Calculated properties

Mg3HgS4 (space group P-3m1) by r2SCAN -> net moment per formula unit 0.00 μB
InMn (space group P4/mmm) by r2SCAN -> magnetic moment 0.00 μB/formula unit
Pt2Se (space group P21/m) by r2SCAN+rVV10 (remark: the magnetic order is undecided) -> net magnetic moment 0.16 μB per formula unit
IrSc2Li (space group Fm-3m) by r2SCAN -> magnetic moment 0.00 μB per formula unit
PbCdCa2 (space group Fm-3m) by PBE -> net magnetisation 0.00 μB per formula unit
AgInSe2 (AISe) (space group R-3m) by r2SCAN+rVV10 -> net magnetisation 0.00 μB per formula unit
Co3IrGeSi3 (space group Pm) by PBEsol -> total magnetic moment per formula unit 0.43 μB
ReRuAl (space group P4mm) by r2SCAN -> total spin moment per formula unit 0.00 μB
FeTeSe (space group Pmn21) by r2SCAN -> magnetic moment 0.00 μB/formula unit
Nb3TiCu3O11 (space group R-3c) by r2SCAN -> magnetic moment 0.00 μB per formula unit
MnAu2Zn (space group Fm-3m) by MS2 -> net moment 4.15 μB/formula unit
RuVSe (space group F-43m) by r2SCAN -> magnetic moment 1.0 μB per formula unit
PbMnSr2Te4 (space group P2/m) by optPBE-vdW (remark: another spin order may be lower) -> total spin moment 5.00 μB per formula unit
NbFe (space group Pm-3m) by PBEsol -> net magnetic moment 0.95 μB/formula unit
NiCoSi (space group F-43m) by r2SCAN (remark: another spin order may be lower) -> total spin moment per formula unit 1.97 μB
Lu6C2O2N (space group C2/m) by r2SCAN -> net magnetic moment 0.00 μB per formula unit